r2SCAN run on K4Sn9 (space group P21/c, No. 14), Mössbauer hyperfine parameters of 119Sn finished: mean isomer shift against CaSnO3 or SnO2 = 2.49 mm/s